Calculated properties

- IrMgIn3 [Pm-3m]: PET-OMat-S (machine-learned potential) volume 28 Å³/atom
- Sc₂InGa₂N₅ [P-1]: SevenNet-l3i5+D3(BJ) (machine-learned potential) volume 11 Å³/atom
- Te₄O₉ [R-3], substitutional S impurity at the O site (SO), Wyckoff position 18f (0.03, 0.18, 0.9), chemical potentials set by the host's decomposition products: r²SCAN+rVV10 with HSE06 band edges (remark: further charges may be stable) formation energy with Fermi level in mid gap 5.52 eV
- F in an interstitial site at the interface between PtSi(110) and the Si₀.₅Ge₀.₅(111) substrate, incorporated dose: 1.25x10^14 at/cm2: DFT (r2SCAN) (remark: another sort of site lies lower; a lone dopant may differ; an idealized interface; this method failed its lab check) segregation energy (from the interior of Si0.5Ge0.5) -1.38 eV, segregation energy (from the interior of PtSi) -2.45 eV, partition energy (inside PtSi less inside Si0.5Ge0.5) 1.07 eV
- V3PdN [Pm-3m]: DFT (r2SCAN) shear modulus 127 GPa, Young's modulus 317 GPa, Poisson ratio 0.25, density 7.39 g/cm³, hydrostatic bulk modulus 207 GPa, universal anisotropy index 0.10
- Y₃Ni₈Pt [R3m]: DFT (r2SCAN) magnetic moment 0.1 μB/atom
- Fe₂Se₃S [Pm]: DFT (r2SCAN) largest Pockels coefficient 1.07 pm/V, largest n3r 96.3 pm/V, largest n3r over the permittivity along the field 3.69 pm/V
- La₂CoRuGe₂ [P-4m2]: DFT (r2SCAN) electrons per atom (filled shells, Ru 4d) 7.4, band centre from the Fermi level (filled shells, Ru 4d) -2.53 eV, electrons per atom (filled shells, Ge 4s) 1.3, band centre from the Fermi level (filled shells, Ge 4s) -8.98 eV, electrons per atom (filled shells, Ge 4p) 2.8, band centre from the Fermi level (filled shells, Ge 4p) -2.98 eV
- BaMgPH [P3m1]: hybrid DFT (HSE06) volume 21 Å³/atom
- amorphous Si74Al19Sr7 oxynitride with 43% N: r²SCAN+rVV10 (remark: a learned potential made the glass) density 2.923 g/cm³, Young's modulus 135.394 GPa, mean coordination of the cations 4.234, mean bond length 1.823 Å, formation energy -2.142 eV/atom
- AuAs2 [C2/c]: DFT (r2SCAN) reflectance (450 nm) 48 %, reflectance (550 nm) 47 %, reflectance (633 nm) 44 %, reflectance (650 nm) 43 %
- Ta2Co2AlAs [Pmm2]: DFT (r2SCAN) volume 15 Å³/atom